PBEsol run on Sc₃NiC₄ in Immm, no. 71 finished: cell volume (16 atoms) = 173.5 Å³
r2SCAN run on HfTi₂N in Cmmm, no. 65 finished: cell volume = 118.6 Å³, number of atoms in the cell = 8, volume per atom = 14.82 Å³